Computed values

Compound; Space group; Case; Functional; Remark; Result
Cr3Mn3B8; #25; -; r²SCAN; -; "energy above hull 71 meV/atom; cohesive energy 5.32 eV/atom; states at Fermi level 0.41 per eV per atom; unenhanced Sommerfeld coefficient 13.7 mJ/(mol K²); density 5.99 g/cm³"
D022 vanadium trialuminide (VAl3); #139; -; PBEsol+DMFT; -; electronic heat capacity coefficient γ 3.064 mJ/(mol K²)
K3Cu2HgF9; #164; -; r²SCAN; -; "energy above hull 38 meV/atom; cohesive energy 3.53 eV/atom; states at Fermi level 0.12 per eV per atom; unenhanced Sommerfeld coefficient 4.2 mJ/(mol K²); density 4.70 g/cm³; formation energy with spin-orbit coupling -2.278 eV/atom"
Hf–La–Zr–O–N glass (20.6 at.% Hf, 14.9 at.% La, 4.8 at.% Zr, 32.2 at.% O and 27.4 at.% N); -; -; r2SCAN+rVV10; a learned potential made the glass; "vibrational entropy at 300 K 2.78 k_B per atom; zero-point energy 60.4 meV/atom"
HfNbO4; #12; keeping the HfVO4 lattice; PBEsol+DMFT; -; electronic heat capacity coefficient γ 1.740 mJ/(mol K²)
Fe3TiO6; #1; -; r2SCAN+U; -; "vibrational entropy (50 K) 6 J/(mol K); vibrational entropy (100 K) 33 J/(mol K); vibrational entropy (200 K) 108 J/(mol K); vibrational entropy (298 K) 177 J/(mol K); vibrational entropy (600 K) 327 J/(mol K); vibrational entropy (1000 K) 449 J/(mol K)"
Pd3(AsO4)2; #2; -; r²SCAN; -; "isochoric heat capacity (50 K) 46 J/(mol K); isochoric heat capacity (100 K) 109 J/(mol K); isochoric heat capacity (200 K) 191 J/(mol K); isochoric heat capacity (298 K) 239 J/(mol K); isochoric heat capacity (600 K) 295 J/(mol K); isochoric heat capacity (1000 K) 313 J/(mol K)"
TiVFeCo; #216; biaxially strained by +1.6% in the (001) plane, cell otherwise fixed; PBEsol+DMFT; -; electronic heat capacity coefficient γ 35.492 mJ/(mol K²)
Ag4Al; #71; -; PBEsol; -; "lowest optical phonon at the zone centre (negative if imaginary) 61.34 cm⁻¹; mean linear thermal expansion coefficient at 300 K 17.34 10⁻⁶/K; mean Grüneisen parameter at 300 K 2.478; heat capacity at constant pressure at 300 K 125.75 J/(mol K); entropy at 298.15 K 197.50 J/(mol K)"
Ca2PdGe3; #191; -; r²SCAN; -; "energy above hull 0.0 meV/atom; cohesive energy 4.06 eV/atom; states at Fermi level 0.21 per eV per atom; unenhanced Sommerfeld coefficient 3.00 mJ/(mol K²); density 5.12 g/cm³"
Ca12Se3F20; #5; -; a learned potential, harmonic, at constant volume, without any electrons' part, on a structure that the potential relaxed and DFT didn't; -; harmonic heat capacity at 298 K by a learned potential 770 J/(mol K)
Y2Mg3Ag2; #12; -; r²SCAN; -; "energy above hull 55 meV/atom; cohesive energy 2.93 eV/atom; states at Fermi level 0.69 per eV per atom; unenhanced Sommerfeld coefficient 11.41 mJ/(mol K²); density 4.64 g/cm³"
Sc3Ag2Au; #123; -; r²SCAN; -; "energy above hull 34 meV/atom; cohesive energy 4.01 eV/atom; states at Fermi level 0.64 per eV per atom; unenhanced Sommerfeld coefficient 9.12 mJ/(mol K²); density 7.68 g/cm³; formation energy with spin-orbit coupling -0.484 eV/atom"
Ti3Rh3Ga2; #160; -; r²SCAN; -; "energy above hull 15 meV/atom; cohesive energy 5.32 eV/atom; states at Fermi level 0.15 per eV per atom; unenhanced Sommerfeld coefficient 2.80 mJ/(mol K²); density 8.49 g/cm³"
La4SnGe; P21/m; -; r²SCAN; -; "energy above hull 70 meV/atom; cohesive energy 4.51 eV/atom; states at Fermi level 0.78 per eV per atom; unenhanced Sommerfeld coefficient 11.04 mJ/(mol K²); density 6.52 g/cm³; formation energy with spin-orbit coupling -0.703 eV/atom"
Ti3Ga; #139; -; PBEsol+DMFT; -; electronic heat capacity coefficient γ 11.280 mJ/(mol K²)